First-principles data

With r2SCAN with HSE06 band edges, we obtain for the Al_Ti defect in Ti₂O₉P₂ [No. 2] (2i site at (0.14, 0.38, 0.31)) (remark: further charges may be stable) a number of unpaired spins in charge state 0 of 1 and a number of unpaired spins in charge state -1 of 0.00. Calculations on Ba on Sn's site in rutile SnO2 [P42/mnm] with r2SCAN with HSE06 band edges (remark: further charges may be stable) yield a number of unpaired spins in charge state +2 of 2, a number of unpaired spins in charge state -1 of 1 and a number of unpaired spins in charge state -2 of 0.00. With r2SCAN with HSE06 band edges, we obtain for the Snᵢ defect in inverse spinel zinc orthostannate [No. 91] a number of unpaired spins in charge state +4 of 0.00, a number of unpaired spins in charge state +3 of 1 and a number of unpaired spins in charge state +2 of 0.00. With r2SCAN with HSE06 band edges, we obtain for Hf vacancy in BaHf2O5 [C2/m] (site 4i at 0.29 0 0.13) a number of unpaired spins in charge state -1 of 1, a number of unpaired spins in charge state -2 of 0.00 and a number of unpaired spins in charge state -4 of 0.00. Calculations on the Mg_Sc defect in TaScSr₂O₆ [No. 14] with r2SCAN with HSE06 band edges (remark: further charges may be stable) yield a number of unpaired spins in charge state +1 of 0.00, a number of unpaired spins in charge state 0 of 1 and a number of unpaired spins in charge state -1 of 0.00. Calculations on the Zr_Sc defect in monoclinic scandium oxide (4i site at (0.14, 0, 0.49)) with r2SCAN with HSE06 band edges (remark: further charges may be stable) yield a number of unpaired spins in charge state +1 of 0.00 and a number of unpaired spins in charge state 0 of 1. With r2SCAN with HSE06 band edges, we obtain for the V_Sb defect in SnBiSbO₆ [No. 163] a number of unpaired spins in charge state +2 of 1, a number of unpaired spins in charge state 0 of 1, a number of unpaired spins in charge state -2 of 1, a number of unpaired spins in charge state -3 of 0.00 and a number of unpaired spins in charge state -5 of 0.00. Calculations on the As_Si defect in chalcopyrite zinc silicon arsenide [No. 122] with r2SCAN with HSE06 band edges yield a number of unpaired spins in charge state +1 of 0.00, a number of unpaired spins in charge state 0 of 1 and a number of unpaired spins in charge state -1 of 0.00. Calculations on the Liᵢ defect in PdRb₃H₅ [No. 127] with r2SCAN with HSE06 band edges (remark: further charges may be stable) yield a number of unpaired spins in charge state +1 of 0.00 and a number of unpaired spins in charge state 0 of 1. Calculations on Sn on Sb's site in ScSb3Te6 [R-3m] with r2SCAN+rVV10 with HSE06 band edges (remark: further charges may be stable) yield a number of unpaired spins in charge state 0 of 1 and a number of unpaired spins in charge state -1 of 0.00. Calculations on Pb on Bi's site in BiSb3O9 [P21/m] with r2SCAN with HSE06 band edges yield a number of unpaired spins in charge state +1 of 0.00, a number of unpaired spins in charge state 0 of 1 and a number of unpaired spins in charge state -1 of 0.00. With r2SCAN with HSE06 band edges, we obtain for Sc vacancy in Y3ScO6 [Ia-3] a number of unpaired spins in charge state +1 of 0.00, a number of unpaired spins in charge state 0 of 1, a number of unpaired spins in charge state -1 of 0.00, a number of unpaired spins in charge state -2 of 1 and a number of unpaired spins in charge state -3 of 0.00. Calculations on the Fe_Si defect in barium metasilicate [No. 19] with r2SCAN with HSE06 band edges yield a number of unpaired spins in charge state +2 of 2, a number of unpaired spins in charge state 0 of 4, a number of unpaired spins in charge state -1 of 5, a number of unpaired spins in charge state -2 of 4 and a number of unpaired spins in charge state -3 of 3. With r2SCAN with HSE06 band edges, we obtain for the V_Se defect in ZnMgSeS [No. 160] a number of unpaired spins in charge state +2 of 0.00, a number of unpaired spins in charge state 0 of 0.00, a number of unpaired spins in charge state -1 of 1 and a number of unpaired spins in charge state -2 of 0.00. Calculations on the Fe_In defect in ordered In₀.₅Al₀.₅As [No. 160] with r2SCAN+rVV10 with HSE06 band edges yield a number of unpaired spins in charge state 0 of 5 and a number of unpaired spins in charge state -1 of 4. Calculations on the V_Sb defect in gudmundite (FeSbS) with r2SCAN with HSE06 band edges (remark: further charges may be stable) yield a number of unpaired spins in charge state +2 of 1.